[PBEsol+DMFT] CrTiWN₃ in P3m1: electronic specific heat coefficient = 11.244 mJ/(mol K²)
[PBEsol+DMFT] MoPtNi₂ in I4̄m2, (100) surface, 5.4 Å thin film: electronic specific heat coefficient = 19.656 mJ/(mol K²)